Simulation summary

r²SCAN+U predicts that tetragonal DyCrO4 (dysprosium chromate) [I4122] has a total magnetic moment μ_tot excluding 4f electrons of 1 μB per formula unit and a μ₀M (excl. 4f moments) of 0.15 T.
r²SCAN+rVV10 gives tetragonal Nd2Bi [I4/mmm] a total magnetic moment μ_tot excluding 4f electrons of 0.77 μB per formula unit, a μ₀M (excl. 4f moments) of 0.095 T and a degree of spin polarisation at the Fermi energy in per cent (4f moments omitted) of -34.